r²SCAN+U run on hexagonal Ba₃Fe₂RhO₉ (P6₃mc, hexagonal), at 300 K finished: frequency below which phonons contribute 50% of κ_L = 54 cm^-1, frequency below which phonons contribute 90% of κ_L = 197 cm^-1
r²SCAN+rVV10 run on hexagonal NaSnN (P6₃mc, hexagonal), at 600 K finished: frequency below which phonons contribute 50% of κ_L = 94 cm^-1, frequency below which phonons contribute 90% of κ_L = 157 cm^-1
r²SCAN+U run on cubic Lu₂Mn₂O₇ (Fd3̄m, cubic), at 300 K finished: frequency below which phonons contribute 50% of κ_L = 63 cm^-1, frequency below which phonons contribute 90% of κ_L = 255 cm^-1
DFT-r2SCAN run on tetragonal GeSiO₄ (I4̄, tetragonal), at 600 K finished: frequency below which phonons contribute 50% of κ_L = 97 cm^-1, frequency below which phonons contribute 90% of κ_L = 218 cm^-1
DFT-r2SCAN run on orthorhombic KSrVO₄ (P2₁2₁2₁, orthorhombic), at 300 K finished: frequency below which phonons contribute 50% of κ_L = 59 cm^-1, frequency below which phonons contribute 90% of κ_L = 189 cm^-1
DFT-r2SCAN run on LiTa3O8 (C2/c), at 300 K finished: frequency below which phonons contribute 50% of κ_L = 53 cm^-1, frequency below which phonons contribute 90% of κ_L = 165 cm^-1
DFT-r2SCAN run on rhombohedral Sr₃Lu₄O₉ (R3, rhombohedral), at 300 K finished: frequency below which phonons contribute 50% of κ_L = 50 cm^-1, frequency below which phonons contribute 90% of κ_L = 114 cm^-1
r²SCAN+U run on monoclinic Sr₈Fe₂Ru₂O₁₃ (C2/m, monoclinic), at 600 K finished: frequency below which phonons contribute 50% of κ_L = 63 cm^-1, frequency below which phonons contribute 90% of κ_L = 196 cm^-1
DFT-r2SCAN run on Rh2O3(II)-type Al₂O₃, at 300 K finished: frequency below which phonons contribute 50% of κ_L = 163 cm^-1, frequency below which phonons contribute 90% of κ_L = 400 cm^-1
r²SCAN+U run on monoclinic La₂FeGaO₆ (P2₁/c, monoclinic), at 300 K finished: frequency below which phonons contribute 50% of κ_L = 55 cm^-1, frequency below which phonons contribute 90% of κ_L = 239 cm^-1
DFT-r2SCAN run on trigonal AlSiO₃ (P3̄1m, trigonal), at 600 K finished: frequency below which phonons contribute 50% of κ_L = 126 cm^-1, frequency below which phonons contribute 90% of κ_L = 355 cm^-1
r²SCAN+rVV10 run on monoclinic USb₂O₆ (C2/m, monoclinic), at 600 K finished: frequency below which phonons contribute 50% of κ_L = 56 cm^-1, frequency below which phonons contribute 90% of κ_L = 350 cm^-1
DFT-r2SCAN run on tetragonal Li₂GaAlSe₄ (I4̄, tetragonal), at 600 K finished: frequency below which phonons contribute 50% of κ_L = 40 cm^-1, frequency below which phonons contribute 90% of κ_L = 97 cm^-1
DFT-r2SCAN run on LiLa2RuO6 (P21/c), at 300 K finished: frequency below which phonons contribute 50% of κ_L = 46 cm^-1, frequency below which phonons contribute 90% of κ_L = 116 cm^-1
r²SCAN+rVV10 run on rhombohedral Bi₈Te₉ (R3̄m, rhombohedral), at 300 K finished: frequency below which phonons contribute 50% of κ_L = 32 cm^-1, frequency below which phonons contribute 90% of κ_L = 85 cm^-1
DFT-r2SCAN run on BeCdSi2P4 (I-4), at 600 K finished: frequency below which phonons contribute 50% of κ_L = 55 cm^-1, frequency below which phonons contribute 90% of κ_L = 194 cm^-1
r²SCAN+rVV10 run on HfSnS4 (P2/m), at 600 K finished: frequency below which phonons contribute 50% of κ_L = 36 cm^-1, frequency below which phonons contribute 90% of κ_L = 114 cm^-1
r²SCAN+rVV10 run on orthorhombic BaTm₂S₄ (Pnma, orthorhombic), at 600 K finished: frequency below which phonons contribute 50% of κ_L = 43 cm^-1, frequency below which phonons contribute 90% of κ_L = 105 cm^-1
r²SCAN+rVV10 run on cubic Ca₄As₂Te (Fd3̄m, cubic), at 600 K finished: frequency below which phonons contribute 50% of κ_L = 38 cm^-1, frequency below which phonons contribute 90% of κ_L = 107 cm^-1
DFT-r2SCAN run on SrNbF7 (P21/m), at 300 K finished: frequency below which phonons contribute 50% of κ_L = 64 cm^-1, frequency below which phonons contribute 90% of κ_L = 462 cm^-1
DFT-r2SCAN run on kullerudite (NiSe₂), at 600 K finished: frequency below which phonons contribute 50% of κ_L = 82 cm^-1, frequency below which phonons contribute 90% of κ_L = 140 cm^-1
r²SCAN+rVV10 run on CuAu-ordered CuAlSe₂, at 300 K finished: frequency below which phonons contribute 50% of κ_L = 36 cm^-1, frequency below which phonons contribute 90% of κ_L = 95 cm^-1